Simulation summary

Crystal; Symmetry; System; Theory; Remark; Result
Pd7CuO12; P2/m, no. 10; (001)-oriented surface; r²SCAN; -; E_surf 0.86 J/m^2
PdNbSe5; Cmcm, no. 63; -; r²SCAN+rVV10; -; "interband part of Im ε(ω) at a photon energy of 0.5 eV 30; interband part of Im ε(ω) at a photon energy of 0.75 eV 27; interband part of Im ε(ω) at a photon energy of 1 eV 23; interband part of Im ε(ω) at a photon energy of 1.25 eV 19; interband part of Im ε(ω) at a photon energy of 1.5 eV 15; interband part of Im ε(ω) at a photon energy of 2 eV 14"
Ba3ZnNb2O9 (barium zinc niobate); P-3m1, no. 164; electron transport; HSE06 + SOC; -; "peak thermoelectric power factor per relaxation time at 300 K 21 ×10¹⁰ W/(m K² s); peak thermoelectric power factor per relaxation time at 600 K 48 ×10¹⁰ W/(m K² s); peak thermoelectric power factor per relaxation time at 900 K 68 ×10¹⁰ W/(m K² s)"
Sc2ZrInB; P4/mmm; -; r²SCAN; -; average imaginary part of the interband relative permittivity (800–2500 nm) 24
C7H8N2O4; P-1, no. 2; -; r²SCAN+rVV10; -; "electron mass in a direction 9° away from the perpendicular to the b–c plane 1.3 m_e; electron effective mass m_e* (7° off the b-axis) 2.9 m_e; electron effective mass in a direction tilted 6 degrees from the perpendicular to the ab plane 9.1 m_e"
PdZnLa2O6; R-3, no. 148; -; r²SCAN; -; effective mass of electrons 1.42 m_e
PtTl2Br5Cl; I4mm, no. 107; -; r²SCAN; without LO-TO splitting; highest phonon wavenumber at q = 0 (without LO–TO splitting) 311 cm-1
TiPbO4; I4_1md, no. 109; -; r²SCANh; -; E_form -2.07 eV per atom
HfSb2 (hafnium diantimonide); P4/nmm, no. 129; -; r²SCAN; -; ρ(300 K) 34.9 uOhm cm
Mg(HSeO3)2 (magnesium hydrogen selenite); P2_1/c, no. 14; T = 300 K; r²SCAN; -; "phonon thermal conductivity in the a direction inside one 100 nm grain 2.8 W/mK; lattice thermal conductivity κ_L of an individual 100 nm crystallite along the b axis 2.0 W/mK; intragrain lattice thermal conductivity along c for a grain size of 100 nm 2.5 W/mK"
BaB2Se6; Cmce, no. 64; -; r²SCAN; -; "band gap pressure coefficient -78.8 meV/GPa; theoretical band gap volume deformation potential 1.74 eV; theoretical hydrostatic deformation potential of the lowest direct gap (dE/d ln V) 1.83 eV; bulk modulus 22.1 GPa"
V4BC2; Cmcm, no. 63; -; r²SCAN; -; "interband part of Im ε(ω) at a photon energy of 3 eV 17; interband part of Im ε(ω) at a photon energy of 5 eV 12"
Sn4Ge7Si; P3m1, no. 156; biaxially strained by -3% in the (0001) plane; GAM; -; average DOS within approximately ±0.4 eV of the Fermi level 0.178 states/eV per atom
InSbS3; Pnma, no. 62; -; HSE06; -; "theoretical smallest valence-to-conduction band separation at the same k-point 2.28 eV; bandgap calculated with spin–orbit coupling (SOC) 2.10 eV; theoretical lowest direct bandgap including spin-orbit interaction 2.24 eV"
bixbyite In2O3; Ia-3; Zn on In's site next to Zn on In's site; HSE06; "the host may rearrange around Zn_In–Zn_In(+2); shallow levels aren't counted"; q_max (most positive stable charge) 2 e
Ba3V4O13; C2/c; -; HSE06; -; theoretical smallest valence-to-conduction band separation at the same k-point 4.62 eV
CoY2Si; Amm2, no. 38; -; r²SCAN; -; "number of electrons in occupied 4d states per Y atom 2.1; occupied Y 4d band centre relative to E_F -1.73 eV; number of electrons in occupied 3d states per Co atom 7.8; occupied Co 3d band centre relative to E_F -1.97 eV; number of electrons in occupied 3p states per Si atom 3.3; occupied Si 3p band centre relative to E_F -2.26 eV"
AgCuS (silver copper sulfide); Cmcm, no. 63; -; r²SCAN; -; "1D u_rms(Ag) at 298 K 0.195 Å; 1D u_rms(Cu) at 298 K 0.145 Å; 1D u_rms(S) at 298 K 0.128 Å"
AlCo2MnSc2; C2/m, no. 12; -; PBEsol+DMFT; -; "largest long-lived d-shell local moment in the paramagnetic state 2.251 μ_B; largest equal-time local magnetic moment of any d shell 2.796 μ_B"
MnTl2NaCl6; I4/m, no. 87; neutral native Tl interstitial, simulation box of 30 atoms; r²SCAN; -; largest displacement of a host atom 1.040 Å
Bi3ZnTi5; P6_3/mcm, no. 193; -; r²SCAN; -; "number of electrons in occupied 6p states per Bi atom 3.7; occupied Bi 6p band centre relative to E_F -3.88 eV"
SrNa2P4O12; P4/nbm, no. 125; p-type carriers; HSE06 + SOC; -; "thermopower at 900 K for a doping level of 1e+18 cm⁻³ 754 uV/K; thermopower at 900 K for a doping level of 1e+19 cm⁻³ 556 uV/K; thermopower at 900 K for a doping level of 1e+20 cm⁻³ 359 uV/K; thermopower at 900 K for a doping level of 1e+21 cm⁻³ 175 uV/K"
GaSc2N3; P3m1, no. 156; ISPIN = 1; r²SCAN; -; "volumetric mass density 4.88 g/cm³; cohesive energy 5.81 eV per atom; density of states at the Fermi energy 0.101 per eV per atom"
Ti5Si4(001) with a vanadium nitride (100) overlayer; -; -; r²SCAN+rVV10; -; "work of separation 3.01 J/m^2; shortest nearest-neighbor distance across the interface 1.85 Å; ΔΦ (film relative to the substrate) -0.08 eV"